First-principles data

Calculations on ZrFe4Zn (F-43m) with r²SCAN yield a mean Bader charge (Zr) of 1.45 e, a mean Bader charge (Fe) of -0.35 e and a mean Bader charge (Zn) of -0.06 e.

Calculations on GaNaO6Se2 (Pnma, orthorhombic) with r²SCAN yield a mean Bader charge (Na) of 0.91 e, a mean Bader charge (Ga) of 2.08 e, a mean Bader charge (Se) of 2.08 e and a mean Bader charge (O) of -1.19 e.

Calculations on Ga3Ir2RuZr3 (P-62m, hexagonal) with r²SCAN yield a mean Bader charge (Zr) of 1.66 e, a mean Bader charge (Ru) of -1.12 e, a mean Bader charge (Ir) of -1.88 e and a mean Bader charge (Ga) of -0.03 e.

With r2SCAN+rVV10, we obtain for FeIn2Te4 (I-4) a mean Bader charge (Fe) of 0.73 e, a mean Bader charge (In) of 0.80 e and a mean Bader charge (Te) of -0.58 e.

Calculations on Ga3La5 (P4/ncc, tetragonal) with r²SCAN yield a mean Bader charge (La) of 1.00 e and a mean Bader charge (Ga) of -1.66 e.

With r²SCAN, we obtain for double perovskite BiLuO6Sr2 a mean Bader charge (Sr) of 1.62 e, a mean Bader charge (Lu) of 2.19 e, a mean Bader charge (Bi) of 2.59 e and a mean Bader charge (O) of -1.34 e.

With r²SCAN, we obtain for As2Mg2NiPd (Ibam, orthorhombic) a mean Bader charge (Mg) of 1.62 e, a mean Bader charge (Ni) of -0.15 e, a mean Bader charge (Pd) of -0.71 e and a mean Bader charge (As) of -1.19 e.

Calculations on Ba2LaAg5Se6 (C2/m) with r2SCAN+rVV10 yield a mean Bader charge (Ag) of 0.24 e, a mean Bader charge (Ba) of 1.46 e, a mean Bader charge (La) of 1.82 e and a mean Bader charge (Se) of -0.99 e.

With r²SCAN, we obtain for Ce2EuO6Ra (Pmc21, orthorhombic) a mean Bader charge (Ra) of 1.58 e, a mean Bader charge (Ce) of 2.28 e, a mean Bader charge (Eu) of 1.79 e and a mean Bader charge (O) of -1.32 e.

With r2SCAN+U, we obtain for MoNiNpO6 (P-31c, trigonal) a mean Bader charge (Ni) of 1.32 e, a mean Bader charge (Np) of 2.80 e, a mean Bader charge (Mo) of 2.48 e and a mean Bader charge (O) of -1.10 e.

Calculations on Ca3IrN3 (P63/m) with r²SCAN yield a mean Bader charge (Ca) of 1.44 e, a mean Bader charge (Ir) of 0.30 e and a mean Bader charge (N) of -1.54 e.

Calculations on Hf4C2BiAs (P-6m2) with r²SCAN yield a mean Bader charge (Hf) of 1.74 e, a mean Bader charge (C) of -2.27 e, a mean Bader charge (Bi) of -0.93 e and a mean Bader charge (As) of -1.47 e.

Calculations on Zn2In3Ga9 (Immm) with r²SCAN yield a mean Bader charge (Zn) of 0.03 e, a mean Bader charge (In) of 0.31 e and a mean Bader charge (Ga) of -0.11 e.

Calculations on Au2Ba6CuPt (R3, rhombohedral) with r²SCAN yield a mean Bader charge (Ba) of 1.04 e, a mean Bader charge (Pt) of -1.83 e, a mean Bader charge (Cu) of -1.32 e and a mean Bader charge (Au) of -1.54 e.

Calculations on CaIn4Pt2Y (Amm2, orthorhombic) with r²SCAN yield a mean Bader charge (Ca) of 1.39 e, a mean Bader charge (Y) of 1.71 e, a mean Bader charge (Pt) of -1.67 e and a mean Bader charge (In) of 0.06 e.

With r²SCAN, we obtain for Al4GaPt3Y2 (P-4m2, tetragonal) a mean Bader charge (Y) of 1.78 e, a mean Bader charge (Pt) of -3.22 e, a mean Bader charge (Ga) of -0.91 e and a mean Bader charge (Al) of 1.75 e.

With r2SCAN+U, we obtain for BaCr2Nb2O11 (C2, monoclinic) a mean Bader charge (Ba) of 1.69 e, a mean Bader charge (Cr) of 2.13 e, a mean Bader charge (Nb) of 2.91 e and a mean Bader charge (O) of -1.07 e.

With r²SCAN, we obtain for AgCu4Pd4 (P-1, triclinic) a mean Bader charge (Pd) of -0.23 e, a mean Bader charge (Cu) of 0.21 e and a mean Bader charge (Ag) of 0.04 e.

With r2SCAN+U, we obtain for CoF6Sr (C2/m, monoclinic) a mean Bader charge (Sr) of 1.78 e, a mean Bader charge (Co) of 2.01 e and a mean Bader charge (F) of -0.63 e.

With r²SCAN, we obtain for Fe7Mn2 (P-3m1, trigonal) a mean Bader charge (Mn) of 0.30 e and a mean Bader charge (Fe) of -0.08 e.

With r²SCAN, we obtain for AlScZn2 (Amm2, orthorhombic) a mean Bader charge (Sc) of 1.40 e, a mean Bader charge (Zn) of -0.67 e and a mean Bader charge (Al) of -0.06 e.

Calculations on Au3LaZn4 (P4/mmm, tetragonal) with r²SCAN yield a mean Bader charge (La) of 1.69 e, a mean Bader charge (Au) of -1.08 e and a mean Bader charge (Zn) of 0.39 e.

With r²SCAN, we obtain for Sc6RhCu5 (Cmmm) a mean Bader charge (Sc) of 1.51 e, a mean Bader charge (Rh) of -2.02 e and a mean Bader charge (Cu) of -1.41 e.

With r²SCAN, we obtain for C3Ta2V2 (C2/m, monoclinic) a mean Bader charge (Ta) of 1.68 e, a mean Bader charge (V) of 1.24 e and a mean Bader charge (C) of -1.94 e.